Computed values

When RhCaGe₃ in No. 107 is calculated with r2SCAN, the EFG Vzz (Ca) is 0.64 ×10²¹ V/m², the EFG asymmetry (Ca) is 0.00, the size of the Ca NMR quadrupolar coupling CQ is 0.629 MHz, the highest-frequency Ca NQR line is 0.135 MHz, the EFG Vzz (Rh) is -1.14 ×10²¹ V/m² and the EFG asymmetry (Rh) is 0.00.
We ran HSEsol+SOC on MoPt2-type Pt₂V and found that its computed VBM–CBM gap is 0.0 eV.